r2SCAN and r2SCAN+rVV10 predicts that monoclinic As2Se3 (No. 14) has a highest polar longitudinal frequency of 281 cm-1.

r2SCAN+rVV10 and r2SCAN predicts that Cu2RbSe4Ta (No. 40) has an elastic constant (C44) of 14.7 GPa, an elastic constant (C55) of 12.0 GPa and an elastic constant (C66) of 4.2 GPa.

DFT (PBEsol) gives C2V5 (No. 15) a shear modulus of 123 GPa and a Young's modulus of 321 GPa.

DFT (r2SCAN) gives As2NiTh (No. 129) a formation energy of -0.98 eV per atom.

PET-MAD-S 1.6 (machine-learned potential) gives MoSi2-type Ti2Pd (I4/mmm) (-0.75% biaxial strain in the (110) plane) a lowest optical phonon at the zone centre (negative if imaginary) of 163.3 cm⁻¹.

DFT (r2SCAN) predicts that LaNb7O12 (P21/c) has a shear modulus of 95.7 GPa, a Young's modulus of 244 GPa, a Poisson ratio of 0.27, a density of 6.53 g/cm³, a hydrostatic bulk modulus of 179 GPa and a universal anisotropy index of 0.25.

hybrid DFT (HSE06) gives Zr2N2Po (P63/mmc) a volume of 17.2 Å³ per atom.

r2SCAN+rVV10 predicts that CaCl2IRb (No. 123) has a quadrupole coupling size (Ca) of 2.62 MHz, a highest NQR line (Ca) of 0.561 MHz, a field gradient Vzz (I) of 8.22 ×10²¹ V/m², a field gradient's asymmetry (I) of 0.00, a quadrupole coupling size (I) of 137 MHz and a highest NQR line (I) of 41.0 MHz.